Calculated properties

formula; space group; functional; Bader partial charge averaged over La sites [e]; Bader partial charge averaged over Fe sites [e]; Bader partial charge averaged over Ni sites [e]
orthorhombic FeLaNi; Imma; r²SCAN; 1.06; -0.28; -0.78